DFT results

r2SCAN meta-GGA predicts that GaMn2MoN [P4/mmm] (remark: metallic, and in good metals electrons carry most of the heat) has a Pugh ratio (K/G) of 1.92, a longitudinal sound velocity of 6.00 km s⁻¹, a shear wave velocity of 3.33 km s⁻¹, a Debye sound velocity vD of 3.71 km s⁻¹, a T_Debye of 474 K and a κ_min of 1.3 W m⁻¹ K⁻¹.
r2SCAN+rVV10 predicts that Na2RbAsS4 [I-42m] has a Pugh ratio (K/G) of 2.59, a longitudinal sound velocity of 3.82 km s⁻¹, a shear wave velocity of 1.93 km s⁻¹, a Debye sound velocity vD of 2.16 km s⁻¹, a T_Debye of 216 K and a κ_min of 0.48 W m⁻¹ K⁻¹.
r2SCAN+rVV10 predicts that C6H5N2NaO6 [C2] has a Pugh ratio (K/G) of 2.32, a longitudinal sound velocity of 4.51 km s⁻¹, a shear wave velocity of 2.36 km s⁻¹, a Debye sound velocity vD of 2.64 km s⁻¹, a T_Debye of 369 K and a κ_min of 1.1 W m⁻¹ K⁻¹.
r2SCAN meta-GGA gives BaAg2Ga [P63/mmc] (remark: metallic, and in good metals electrons carry most of the heat) a Pugh ratio (K/G) of 2.50, a longitudinal sound velocity of 3.21 km s⁻¹, a shear wave velocity of 1.64 km s⁻¹, a Debye sound velocity vD of 1.84 km s⁻¹, a T_Debye of 183 K and a κ_min of 0.41 W m⁻¹ K⁻¹.
r2SCAN meta-GGA predicts that CrTa5 [C2/m] (remark: metallic, and in good metals electrons carry most of the heat) has a Pugh ratio (K/G) of 3.58, a longitudinal sound velocity of 4.22 km s⁻¹, a shear wave velocity of 1.90 km s⁻¹, a Debye sound velocity vD of 2.15 km s⁻¹, a T_Debye of 248 K and a κ_min of 0.68 W m⁻¹ K⁻¹.
r2SCAN+rVV10 gives AgCsTeS3 [P2_1/c] a Pugh ratio (K/G) of 1.80, a longitudinal sound velocity of 2.82 km s⁻¹, a shear wave velocity of 1.60 km s⁻¹, a Debye sound velocity vD of 1.78 km s⁻¹, a T_Debye of 172 K and a κ_min of 0.35 W m⁻¹ K⁻¹.
r2SCAN+rVV10 predicts that Al2Sr3As4 [Pnnm] has a Pugh ratio (K/G) of 1.56, a longitudinal sound velocity of 4.57 km s⁻¹, a shear wave velocity of 2.69 km s⁻¹, a Debye sound velocity vD of 2.98 km s⁻¹, a T_Debye of 296 K and a κ_min of 0.62 W m⁻¹ K⁻¹.
r2SCAN meta-GGA gives YScMg2Au4 [R-3m] (remark: metallic, and in good metals electrons carry most of the heat) a Pugh ratio (K/G) of 3.01, a longitudinal sound velocity of 3.67 km s⁻¹, a shear wave velocity of 1.76 km s⁻¹, a Debye sound velocity vD of 1.98 km s⁻¹, a T_Debye of 219 K and a κ_min of 0.55 W m⁻¹ K⁻¹.